Simulation summary

compound & symmetry & method & result \\
\hline
sodium aluminum carbonate hydroxide & Imma, orthorhombic & r²SCAN & main component Vzz of the EFG tensor at Na -1.49 ×10²¹ V/m²; ηQ(Na) 0.45; absolute value of eQV_zz/h at the sodium nucleus 3.75 MHz; highest-frequency Na NQR line 1.94 MHz; main component Vzz of the EFG tensor at Al 1.76 ×10²¹ V/m²; ηQ(Al) 0.34 \\
Cs2PbBr6 & Fm-3m, cubic & r2SCAN+rVV10 & main component Vzz of the EFG tensor at Cs 0.00 ×10²¹ V/m²; main component Vzz of the EFG tensor at Pb 0.00 ×10²¹ V/m²; main component Vzz of the EFG tensor at Br 38.3 ×10²¹ V/m²; ηQ(Br) 0.00; absolute value of eQV_zz/h at the bromine nucleus 286 MHz; highest-frequency Br NQR line 143 MHz \\
SrYNi2Si4 & Amm2, orthorhombic & r²SCAN & main component Vzz of the EFG tensor at Sr 2.93 ×10²¹ V/m²; ηQ(Sr) 0.47; absolute value of eQV_zz/h at the strontium nucleus 21.6 MHz; highest-frequency Sr NQR line 3.53 MHz; main component Vzz of the EFG tensor at Y 3.29 ×10²¹ V/m²; ηQ(Y) 0.58 \\
MoPd2Pt & I4/mmm, tetragonal & r²SCAN & main component Vzz of the EFG tensor at Mo 3.02 ×10²¹ V/m²; ηQ(Mo) 0.00; absolute value of eQV_zz/h at the molybdenum nucleus 1.61 MHz; highest-frequency Mo NQR line 0.482 MHz; main component Vzz of the EFG tensor at Pd 0.96 ×10²¹ V/m²; ηQ(Pd) 0.00 \\
RaAuO2 & C2/m & r²SCAN & main component Vzz of the EFG tensor at Ra 43.1 ×10²¹ V/m²; ηQ(Ra) 0.98 \\
Ca3Ga2GeSi & Imm2 & r²SCAN & main component Vzz of the EFG tensor at Ge -3.57 ×10²¹ V/m²; ηQ(Ge) 0.45; absolute value of eQV_zz/h at the germanium nucleus 16.9 MHz; highest-frequency Ge NQR line 2.77 MHz; main component Vzz of the EFG tensor at Si -1.23 ×10²¹ V/m²; ηQ(Si) 0.86 \\
W2RhIr & Pmmm & r²SCAN & main component Vzz of the EFG tensor at W 5.39 ×10²¹ V/m²; ηQ(W) 0.08; main component Vzz of the EFG tensor at Rh 1.11 ×10²¹ V/m²; ηQ(Rh) 0.57 \\
FrGdW2O8 & C2/c & r2SCAN+U & main component Vzz of the EFG tensor at W 29.4 ×10²¹ V/m²; ηQ(W) 0.69 \\
Y2NiGe4 & Amm2, orthorhombic & r²SCAN & main component Vzz of the EFG tensor at Ni 1.72 ×10²¹ V/m²; ηQ(Ni) 0.16; absolute value of eQV_zz/h at the nickel nucleus 6.75 MHz; highest-frequency Ni NQR line 3.39 MHz \\
Sr2AgPuO6 & C2/m, monoclinic & r2SCAN+U & main component Vzz of the EFG tensor at Ag 4.55 ×10²¹ V/m²; ηQ(Ag) 0.85; main component Vzz of the EFG tensor at Sr -5.58 ×10²¹ V/m²; ηQ(Sr) 0.56; absolute value of eQV_zz/h at the strontium nucleus 41.2 MHz; highest-frequency Sr NQR line 6.68 MHz \\
Ni2TaGa & P63/mmc, hexagonal & r²SCAN & main component Vzz of the EFG tensor at Ni -0.45 ×10²¹ V/m²; ηQ(Ni) 0.00; absolute value of eQV_zz/h at the nickel nucleus 1.77 MHz; highest-frequency Ni NQR line 0.885 MHz; main component Vzz of the EFG tensor at Ta -22.2 ×10²¹ V/m²; ηQ(Ta) 0.00 \\
BaAg2SiS4 & I222, orthorhombic & r²SCAN & main component Vzz of the EFG tensor at Si 0.50 ×10²¹ V/m²; ηQ(Si) 0.05; main component Vzz of the EFG tensor at S 9.25 ×10²¹ V/m²; ηQ(S) 0.86; absolute value of eQV_zz/h at the sulfur nucleus 15.5 MHz; highest-frequency S NQR line 8.66 MHz \\